With r²SCAN, we obtain for PtPdNi₂ (P4/mmm) an energy above hull of 31 meV/atom, a cohesive energy of 4.82 eV/atom, a states at Fermi level of 1.20 per eV per atom, an unenhanced Sommerfeld coefficient of 11.32 mJ/(mol K²), a density of 13.38 g/cm³ and a formation energy with spin-orbit coupling of -0.046 eV/atom.
With r²SCAN, we obtain for AuPd₂Ca₂ (Immm) an energy above hull of 7 meV/atom, a cohesive energy of 3.92 eV/atom, a states at Fermi level of 0.30 per eV per atom, an unenhanced Sommerfeld coefficient of 3.50 mJ/(mol K²), a density of 7.55 g/cm³ and a formation energy with spin-orbit coupling of -0.762 eV/atom.
With r²SCAN, we obtain for Ca13Al14 (C2/m) an energy above hull of 2 meV/atom, a cohesive energy of 3.16 eV/atom, a states at Fermi level of 0.50 per eV per atom, an unenhanced Sommerfeld coefficient of 31.9 mJ/(mol K²) and a density of 2.14 g/cm³.
With r²SCAN, we obtain for Al₂La₅Ge (I4/mcm) an energy above hull of 36 meV/atom, a cohesive energy of 4.33 eV/atom, a states at Fermi level of 0.79 per eV per atom, an unenhanced Sommerfeld coefficient of 14.88 mJ/(mol K²) and a density of 5.69 g/cm³.
Calculations on MnTi₂ (I4/mcm) with r²SCAN yield an energy above hull of 105 meV/atom, a cohesive energy of 4.18 eV/atom, a states at Fermi level of 0.87 per eV per atom, an unenhanced Sommerfeld coefficient of 6.18 mJ/(mol K²) and a density of 5.12 g/cm³.
Calculations on Al₂Zn₂Pr (I4/mmm) with r²SCAN yield an energy above hull of 0.0 meV/atom, a states at Fermi level of 0.27 per eV per atom, an unenhanced Sommerfeld coefficient of 3.20 mJ/(mol K²) and a density of 5.63 g/cm³.
With r²SCAN, we obtain for SnPbSr₂Li₄ (Pmm2) an energy above hull of 0.0 meV/atom, a cohesive energy of 2.54 eV/atom, a states at Fermi level of 0.08 per eV per atom, an unenhanced Sommerfeld coefficient of 1.60 mJ/(mol K²), a density of 4.15 g/cm³ and a formation energy with spin-orbit coupling of -0.545 eV/atom.
Calculations on Au₄CuCa (C2/m) with r²SCAN yield an energy above hull of 58 meV/atom, a cohesive energy of 3.66 eV/atom, a states at Fermi level of 0.25 per eV per atom, an unenhanced Sommerfeld coefficient of 3.54 mJ/(mol K²), a density of 13.13 g/cm³ and a formation energy with spin-orbit coupling of -0.377 eV/atom.
With r²SCAN, we obtain for Bi₃CuTi₅ (P6₃/mcm) an energy above hull of 16 meV/atom, a cohesive energy of 4.01 eV/atom, a states at Fermi level of 0.55 per eV per atom, an unenhanced Sommerfeld coefficient of 11.70 mJ/(mol K²), a density of 9.18 g/cm³ and a formation energy with spin-orbit coupling of -0.180 eV/atom.
Calculations on LiKS₅ (P1̄) with r2SCAN+rVV10 yield an energy above hull of 72 meV/atom, a cohesive energy of 3.17 eV/atom, a states at Fermi level of 0.08 per eV per atom, an unenhanced Sommerfeld coefficient of 1.33 mJ/(mol K²) and a density of 2.13 g/cm³.
Calculations on SnMgN (C2/m) with r2SCAN+rVV10 yield an energy above hull of 129 meV/atom, a cohesive energy of 3.82 eV/atom, a states at Fermi level of 0.17 per eV per atom, an unenhanced Sommerfeld coefficient of 1.23 mJ/(mol K²), a density of 4.84 g/cm³ and a formation energy with spin-orbit coupling of -0.455 eV/atom.
Calculations on Rh₃La₆C (P2₁/c) with r²SCAN yield an energy above hull of 75 meV/atom, a cohesive energy of 5.27 eV/atom, a states at Fermi level of 0.68 per eV per atom, an unenhanced Sommerfeld coefficient of 16.1 mJ/(mol K²) and a density of 7.13 g/cm³.
With r²SCAN, we obtain for Ag₂NiLa₈ (C2/m) an energy above hull of 30 meV/atom, a cohesive energy of 3.93 eV/atom, a states at Fermi level of 0.87 per eV per atom, an unenhanced Sommerfeld coefficient of 22.5 mJ/(mol K²) and a density of 6.88 g/cm³.
Calculations on Zr₃Hf₃Sc (P6₃/m) with r²SCAN yield an energy above hull of 12 meV/atom, a cohesive energy of 5.75 eV/atom, a states at Fermi level of 0.62 per eV per atom, an unenhanced Sommerfeld coefficient of 10.29 mJ/(mol K²), a density of 8.79 g/cm³ and a formation energy with spin-orbit coupling of -0.011 eV/atom.
Calculations on Sc₆CAs₂ (P2₁/c) with r²SCAN yield an energy above hull of 1 meV/atom, a cohesive energy of 5.10 eV/atom, a states at Fermi level of 0.57 per eV per atom, an unenhanced Sommerfeld coefficient of 11.97 mJ/(mol K²) and a density of 4.08 g/cm³.
With r²SCAN, we obtain for AgCo₄Sc₅ (P4/mmm) an energy above hull of 2 meV/atom, a cohesive energy of 4.50 eV/atom, a states at Fermi level of 0.36 per eV per atom, an unenhanced Sommerfeld coefficient of 8.5 mJ/(mol K²) and a density of 5.74 g/cm³.
Calculations on NbYB₃ (P2₁/m) with r²SCAN yield an energy above hull of 7 meV/atom, a cohesive energy of 6.57 eV/atom, a states at Fermi level of 0.24 per eV per atom, an unenhanced Sommerfeld coefficient of 2.80 mJ/(mol K²) and a density of 5.83 g/cm³.
With r²SCAN, we obtain for LaPd5As2 (Immm) an energy above hull of 34 meV/atom, a cohesive energy of 4.48 eV/atom, a states at Fermi level of 0.56 per eV per atom, an unenhanced Sommerfeld coefficient of 10.64 mJ/(mol K²) and a density of 9.47 g/cm³.
Calculations on CuPt₉Ta₂ (P4/mmm) with r²SCAN yield an energy above hull of 7 meV/atom, a cohesive energy of 6.50 eV/atom, a states at Fermi level of 0.44 per eV per atom, an unenhanced Sommerfeld coefficient of 12.4 mJ/(mol K²), a density of 19.79 g/cm³ and a formation energy with spin-orbit coupling of -0.570 eV/atom.
With r²SCAN, we obtain for InCu (P6/mmm) an energy above hull of 0.0 meV/atom, a cohesive energy of 3.21 eV/atom, a states at Fermi level of 0.32 per eV per atom, an unenhanced Sommerfeld coefficient of 1.54 mJ/(mol K²) and a density of 8.07 g/cm³.
With r²SCAN, we obtain for CuLi₆F₁₂ (R3̄) an energy above hull of 112 meV/atom, a cohesive energy of 3.52 eV/atom, a states at Fermi level of 0.59 per eV per atom, an unenhanced Sommerfeld coefficient of 26.4 mJ/(mol K²) and a density of 2.93 g/cm³.
Calculations on YAu2Zn (Fm-3m) with r²SCAN yield an energy above hull of 73 meV/atom, a cohesive energy of 3.76 eV/atom, a states at Fermi level of 0.47 per eV per atom, an unenhanced Sommerfeld coefficient of 4.40 mJ/(mol K²), a density of 11.68 g/cm³ and a formation energy with spin-orbit coupling of -0.666 eV/atom.
Calculations on Hg3GaI (P1) with r2SCAN+rVV10 yield an energy above hull of 70 meV/atom, a cohesive energy of 1.42 eV/atom, a states at Fermi level of 0.18 per eV per atom, an unenhanced Sommerfeld coefficient of 2.15 mJ/(mol K²), a density of 9.43 g/cm³ and a formation energy with spin-orbit coupling of -0.065 eV/atom.
Calculations on Mn₂AgGeTe₄ (I4̄2m) with r2SCAN+rVV10 yield an energy above hull of 72 meV/atom, a cohesive energy of 3.27 eV/atom, a states at Fermi level of 0.04 per eV per atom, an unenhanced Sommerfeld coefficient of 0.80 mJ/(mol K²), a density of 5.32 g/cm³ and a formation energy with spin-orbit coupling of -0.243 eV/atom.